| Compound | Symmetry | Theory | Cell volume [Å³] | Number of atoms in the cell |
|---|---|---|---|---|
| AgI | F-43m | GGA-PBEsol | 268.7 | 8 |